According to r2SCAN, CaTiZnGa (space group F-43m) (remark: another spin order may be lower) has a total magnetic moment of 1.35 μB/formula unit.

According to r²SCAN+rVV10, TiAuP (space group No. 12) has a total magnetic moment of 0.00 μB/formula unit.

At the r²SCAN0 level, Lu4Be3O9 (space group No. 34) shows a total magnetic moment of 0.00 μB/formula unit.

According to PBEsol, CsFeMo2O8 (space group P-3m1) (remark: other calculations of this phase find no net moment) has a total magnetic moment of 5.00 μB/formula unit.

According to r2SCAN, Fe3Ni6Zn (space group No. 11) has a total magnetic moment of 12.37 μB/formula unit.

According to r²SCAN+U+rVV10, CuCdBr4 (space group No. 14) has a total magnetic moment of 0.00 μB/formula unit.

At the HSE06+D3 level, Ca5Cd4O8(OH)F (space group No. 164) shows a total magnetic moment of 0.00 μB/formula unit.

At the r2SCAN level, Hf6Tl4B3 (space group No. 164) shows a total magnetic moment of 0.00 μB/formula unit.

According to r2SCAN, gersdorffite-P213 (nickel sulfarsenide) (remark: the magnetic order is undecided) has a total magnetic moment of 0.4 μB/formula unit.

According to r2SCAN, SrSbO3 (space group No. 14) has a total magnetic moment of 0.00 μB/formula unit.

According to r²SCAN+rVV10, NaW3Te3 (space group No. 176) has a total magnetic moment of 0.00 μB/formula unit.

At the r2SCAN level, WP4O12 (space group I-4) shows a total magnetic moment of 0.00 μB/formula unit.

At the r²SCAN+rVV10 level, ScRhIn (space group No. 189) shows a total magnetic moment of 0.00 μB/formula unit.

At the HSE06 level, TiVO3(PO4) (space group P4/n) shows a total magnetic moment of 0.00 μB/formula unit.

According to r²SCAN+U+rVV10, KHgMnCl5 (space group C2/c) has a total magnetic moment of 0.00 μB/formula unit.

At the PBEsol level, Fe3Co4Si (space group No. 141) (remark: another spin order may be lower) shows a total magnetic moment of 13.62 μB/formula unit.